Formula & Space group & Theory & Result \\
\hline
Ca2Mn2Si4O11(OH)4·2H2O & C2 & r²SCAN+U & conventional cell volume 674.5 Å³; number of formula units Z 2; volume per atom 10.22 Å³ \\
Cd2SSe2TeZn2 & Pmm2 & PET-MAD-S 1.6 (machine-learned potential) & conventional cell volume 209.2 Å³; number of formula units Z 1 \\
Y3Ag4InSe8 & C2/m & MACE-MPA-0 (machine-learned potential) & conventional cell volume (32 atoms) 991.9 Å³; volume per atom 31.00 Å³ \\
BaPdAgGa & R3m & MS1 & conventional cell volume (hexagonal axes) 301.0 Å³; number of atoms in the cell 12 \\
MnFe2Pt2Ni7 & Pmmm & PET-OMat-S (machine-learned potential) & conventional cell volume 144.3 Å³; number of formula units Z 1 \\
TaFeAs & Pnma & r²SCAN & conventional cell volume (Z = 4) 165.8 Å³ \\
Al4Ba2Si3Sn & P-4m2 & r²SCAN & conventional cell volume (10 atoms) 233.5 Å³; volume per atom 23.35 Å³ \\
CaCo3O13P3 & P21/m & r²SCAN+U & conventional cell volume (Z = 2) 466.4 Å³ \\